Computed values

half-Heusler HfRhSb in F-43m by r²SCAN → E_f -1.06 eV/atom
TiVRuC in No. 164 by MACE-MPA-0 (machine-learned potential) → cell volume per atom 12.2 Å^3/atom
Ce2NiO2Se2 in No. 115 by r²SCAN → Drude plasma frequency 1.07 eV, root-mean-square Fermi velocity 1.00 ×10⁵ m/s, product of resistivity and mean free path 51.4 ×10⁻¹⁶ Ω m², minimum plasma frequency 0.64 eV, largest intraband plasma frequency 1.23 eV, ρλ along the most favorable axis 39.6 ×10⁻¹⁶ Ω m²
(100)-oriented Mg5Zn11O(OH)15F15 surface in No. 1 by r²SCAN → E_surf 0.62 J/m2
amorphous 80Ta2O5-20Bi2O3 (mol%) by r2SCAN+rVV10 (remark: a learned potential made the glass) → average BEC of Bi 4.45 e, average BEC of O -2.54 e, average BEC of Ta 6.21 e
CaCoSi4O10 in No. 68 by r2SCAN+U → fully spin-polarised energy range at the top of the valence band 0.33 eV, E_CBM(opposite spin) − E_CBM 0.79 eV
ScZr2TiO in No. 123 by r²SCAN → logarithmic volume derivative of the magnetic moment 2.67, B 122 GPa
C18H17N3 in P-1 by r2SCAN+rVV10 → electron DOS effective mass 7.6 m_e, effective density of states in the conduction band at 300 K 5.2e+20 cm⁻³, energy of the next conduction band above the lowest one 0.11 eV, m_h* 4.5 m_e, hole density-of-states effective mass 6.7 m_e, N_v at 300 K 4.3e+20 cm⁻³